First-principles data

Sn₂Co₂VTa in Pm, monoclinic by r²SCAN -> formation energy relative to the convex hull 15 meV/atom, E_coh per atom 4.93 eV per atom, theoretical density 9.76 g/cm³, energy of formation including the spin-orbit interaction -0.160 eV per atom
NpSc₃Na₃Se₈ in R3̄m, rhombohedral by r2SCAN+rVV10 -> formation energy relative to the convex hull 26 meV/atom, E_coh per atom 4.62 eV per atom, theoretical density 4.84 g/cm³, energy of formation including the spin-orbit interaction -1.778 eV per atom
C4H10N4O2 in P21/c by r2SCAN+rVV10 -> formation energy relative to the convex hull 267 meV/atom, E_coh per atom 4.19 eV per atom, theoretical density 1.57 g/cm³
Li12PuN6 in R-3 by r²SCAN -> formation energy relative to the convex hull 0.0 meV/atom, E_coh per atom 3.32 eV per atom, theoretical density 3.45 g/cm³, energy of formation including the spin-orbit interaction -0.655 eV per atom
Cs₂BrF in P4/nmm, tetragonal by r2SCAN+rVV10 -> formation energy relative to the convex hull 46 meV/atom, E_coh per atom 3.42 eV per atom, theoretical density 4.06 g/cm³
PbTl₂At₄ in Cmmm, orthorhombic by r2SCAN+rVV10 -> formation energy relative to the convex hull 45 meV/atom, theoretical density 7.22 g/cm³, energy of formation including the spin-orbit interaction -0.388 eV per atom
NaLiNbBr6 in P-31c by r2SCAN+rVV10 -> formation energy relative to the convex hull 35 meV/atom, E_coh per atom 3.38 eV per atom, theoretical density 4.03 g/cm³
Li2Fe(SO4)2 in P21/c by r2SCAN+U -> formation energy relative to the convex hull 2 meV/atom, theoretical density 2.83 g/cm³
TiNbO4 in Cm by r2SCAN+U -> formation energy relative to the convex hull 24 meV/atom, theoretical density 5.05 g/cm³
C₁₈H₁₂Br₂MnN₆ in P1̄, triclinic by r2SCAN+rVV10 -> formation energy relative to the convex hull 218 meV/atom, E_coh per atom 5.24 eV per atom, theoretical density 1.96 g/cm³
NbFeRbSe₃ in P2₁/m, monoclinic by r²SCAN -> formation energy relative to the convex hull 40 meV/atom, E_coh per atom 4.23 eV per atom, theoretical density 5.28 g/cm³
Rb₄P₂S₆·6H₂O in P2₁/c, monoclinic by r²SCAN -> formation energy relative to the convex hull 6 meV/atom, E_coh per atom 3.50 eV per atom, theoretical density 2.41 g/cm³
RbSbSe₂ in P1̄, triclinic by r2SCAN+rVV10 -> formation energy relative to the convex hull 0.0 meV/atom, E_coh per atom 3.08 eV per atom, theoretical density 4.67 g/cm³, energy of formation including the spin-orbit interaction -0.815 eV per atom
K5LaO4 in Immm by r²SCAN -> formation energy relative to the convex hull 64 meV/atom, E_coh per atom 3.74 eV per atom, theoretical density 3.14 g/cm³
C₆H₈AgBrN₂ in P2₁/c, monoclinic by r2SCAN+rVV10 -> formation energy relative to the convex hull 191 meV/atom, E_coh per atom 4.51 eV per atom, theoretical density 2.55 g/cm³
Hg₃AgCl₈ in P1̄, triclinic by r2SCAN+rVV10 -> formation energy relative to the convex hull 18 meV/atom, E_coh per atom 2.08 eV per atom, theoretical density 5.33 g/cm³, energy of formation including the spin-orbit interaction -0.753 eV per atom
LaSbS2Br2 in P21/c by r2SCAN+rVV10 -> formation energy relative to the convex hull 0.0 meV/atom, E_coh per atom 4.22 eV per atom, theoretical density 4.75 g/cm³, energy of formation including the spin-orbit interaction -1.522 eV per atom
CoBaO₂Br in Cmcm, orthorhombic by r2SCAN+U (remark: One compound that might be among its lowest competing phases, Ba2Co4O7Br (structure by analogy, space group R-3m, with 28 atoms in its primitive cell), went uncalculated, so the energy above the hull may be too low) -> formation energy relative to the convex hull 15 meV/atom
Nb₂Tl₅S₄Cl₉ in Immm, orthorhombic by r2SCAN+rVV10 -> formation energy relative to the convex hull 0.0 meV/atom, E_coh per atom 3.73 eV per atom, theoretical density 5.37 g/cm³, energy of formation including the spin-orbit interaction -1.211 eV per atom
Zn₃Sr₄ in R3̄m, rhombohedral by r²SCAN -> formation energy relative to the convex hull 64 meV/atom, E_coh per atom 1.76 eV per atom, theoretical density 3.85 g/cm³
In₂SrO₄ in Pnma, orthorhombic by r²SCAN -> formation energy relative to the convex hull 0.0 meV/atom, E_coh per atom 4.81 eV per atom, theoretical density 6.81 g/cm³
PdK₂CsF₆ in P2₁/c, monoclinic by r²SCAN -> formation energy relative to the convex hull 50 meV/atom, E_coh per atom 3.61 eV per atom, theoretical density 3.75 g/cm³
K2InVCl6 in P-1 by r2SCAN+U+rVV10 -> formation energy relative to the convex hull 113 meV/atom, theoretical density 2.74 g/cm³
VSnCrO₆ in P4₂nm, tetragonal by r2SCAN+U -> formation energy relative to the convex hull 92 meV/atom, theoretical density 5.56 g/cm³, energy of formation including the spin-orbit interaction -2.139 eV per atom